First-principles data

Ga2MnBaGe (space group P4/mmm, tetragonal) | PBEsol | unit cell volume (5 atoms) 101.3 Å³ | volume per atom 20.26 Å³